We ran revPBE on chalcopyrite CuAlSe2 and found that its formation enthalpy is -0.59 eV per atom.

When VFeRhGa in F-43m, cubic is calculated with r²SCAN, the electronic density of states at the Fermi level N(EF) is 0.37 per eV per atom.

When ScIr2Zn in P4/mmm, tetragonal is calculated with r²SCAN, the average Bader charge of Sc is 1.63 e, the average Bader charge of Ir is -1.09 e and the average Bader charge of Zn is 0.55 e.

When TiCuSi2 in I4/mmm, tetragonal is calculated with r²SCAN, the Ti 3d partial density of states at the Fermi level per eV per Ti atom is 0.80, the Cu 3d partial density of states at the Fermi level per eV per Cu atom is 0.071 and the Si 3p partial density of states at the Fermi level per eV per Si atom is 0.19.